Simulation summary

hybrid DFT (HSE06) gives a Sr–Ti defect pair (Sr_Zr–Ti_Zr) in m-zirconium(IV) oxide a total magnetization for charge state q = -2 of 0 μ_B and a total magnetization for charge state q = -3 of 1 μ_B. hybrid DFT (HSE06) gives an As–C defect pair (As_Si–C_i) in 4H-carborundum a total magnetization for charge state q = +3 of 0 μ_B, a total magnetization for charge state q = +2 of 1 μ_B, a total magnetization for charge state q = 0 of 1 μ_B and a total magnetization for charge state q = -1 of 0 μ_B. hybrid DFT (HSE06) predicts that vanadium at an interstitial site in elemental silicon-I has a total magnetization for charge state q = +2 of 3 μ_B and a total magnetization for charge state q = +1 of 4 μ_B.